monoclinic K$_{3}$NaU$_{2}$S$_{6}$ (C2/m, No. 12); r2SCAN+rVV10; mean net atomic charge of K from Bader analysis: 0.80 e; mean net atomic charge of Na from Bader analysis: 0.86 e; mean net atomic charge of U from Bader analysis: 2.11 e; mean net atomic charge of S from Bader analysis: -1.25 e
InGa3N2As2 (P3m1), (11-20) surface, 7.2 Å film; HSE06; surface electron affinity (EA): 4.05 eV
amorphous Ge19Te43S38; r2SCAN+rVV10 (remark: a learned potential made the glass; the alloy has partly unmixed; this method failed its lab check; its conductivities tend to be low); Allen–Feldman κ at 100 K: 0.129 W/m-K; Allen–Feldman κ at 150 K: 0.138 W/m-K; Allen–Feldman κ at 200 K: 0.142 W/m-K; Allen–Feldman κ at 250 K: 0.145 W/m-K; Allen–Feldman κ at 400 K: 0.148 W/m-K; Allen–Feldman κ at 500 K: 0.148 W/m-K
triclinic NaClO$_{4}$·2H$_{2}$O (P$\bar{1}$, No. 2); HSE06; calculated smallest valence-to-conduction band separation at the same k-point: 7.67 eV; calculated SOC-corrected band gap: 7.57 eV